AsCa<sub>4</sub>OSb (I4mm, #107) (for T = 600 K) was studied in r2SCAN, where its frequency below which phonons contribute 50% of κ<sub>L</sub> equals 55 cm-1 and its frequency below which phonons contribute 90% of κ<sub>L</sub> equals 219 cm-1. Within r2SCAN, Na<sub>2</sub>O<sub>7</sub>Te<sub>2</sub> (Imma, #74) (for T = 300 K) is found to have a frequency below which phonons contribute 50% of κ<sub>L</sub> of 65 cm-1 and a frequency below which phonons contribute 90% of κ<sub>L</sub> of 274 cm-1. Within r²SCAN+rVV10, AsCaMg<sub>2</sub>Sb (P3m1, #156) (for T = 300 K) is found to have a frequency below which phonons contribute 50% of κ<sub>L</sub> of 54 cm-1 and a frequency below which phonons contribute 90% of κ<sub>L</sub> of 121 cm-1. Within r²SCAN+rVV10, CuInSe<sub>2</sub> (I-42m, #121) (for T = 300 K) is found to have a frequency below which phonons contribute 50% of κ<sub>L</sub> of 31 cm-1 and a frequency below which phonons contribute 90% of κ<sub>L</sub> of 60 cm-1. Within r2SCAN, Ag<sub>2</sub>Al<sub>2</sub>S<sub>3</sub>Te (C2, #5) (for T = 300 K) is found to have a frequency below which phonons contribute 50% of κ<sub>L</sub> of 30 cm-1 and a frequency below which phonons contribute 90% of κ<sub>L</sub> of 287 cm-1. Within r²SCAN+rVV10, CrGaSe<sub>3</sub> (Cmc2<sub>1</sub>, #36) (for T = 600 K) is found to have a frequency below which phonons contribute 50% of κ<sub>L</sub> of 47 cm-1 and a frequency below which phonons contribute 90% of κ<sub>L</sub> of 103 cm-1. GaInSe<sub>4</sub>Zn (I-4, #82) (for T = 600 K) was studied in r²SCAN+rVV10, where its frequency below which phonons contribute 50% of κ<sub>L</sub> equals 37 cm-1 and its frequency below which phonons contribute 90% of κ<sub>L</sub> equals 75 cm-1. Within r2SCAN, N<sub>2</sub>OSr<sub>3</sub>Zn (P4/mmm, #123) (for T = 600 K) is found to have a frequency below which phonons contribute 50% of κ<sub>L</sub> of 72 cm-1 and a frequency below which phonons contribute 90% of κ<sub>L</sub> of 199 cm-1. Within r2SCAN, orthorhombic perovskite LaO<sub>3</sub>Tm (for T = 300 K) is found to have a frequency below which phonons contribute 50% of κ<sub>L</sub> of 48 cm-1 and a frequency below which phonons contribute 90% of κ<sub>L</sub> of 221 cm-1. Within r²SCAN+rVV10, Ba<sub>4</sub>Sb<sub>4</sub>Sn (P4<sub>2</sub>/nmc, #137) (for T = 600 K) is found to have a frequency below which phonons contribute 50% of κ<sub>L</sub> of 25 cm-1 and a frequency below which phonons contribute 90% of κ<sub>L</sub> of 67 cm-1. Within r2SCAN, B<sub>6</sub>CaO<sub>18</sub>SnSr<sub>6</sub> (R-3, #148) (for T = 600 K) is found to have a frequency below which phonons contribute 50% of κ<sub>L</sub> of 51 cm-1 and a frequency below which phonons contribute 90% of κ<sub>L</sub> of 198 cm-1. Within r2SCAN, OSeZr (P2<sub>1</sub>3, #198) (for T = 600 K) is found to have a frequency below which phonons contribute 50% of κ<sub>L</sub> of 63 cm-1 and a frequency below which phonons contribute 90% of κ<sub>L</sub> of 144 cm-1.